Simulation summary

crystal	symmetry	functional	volume of the unit cell [Å³]	number of formula units Z	volume per atom [Å³]
Ni1 Si2	Fm3̄m, cubic	DFT (r2SCAN)	156.1	4	13.01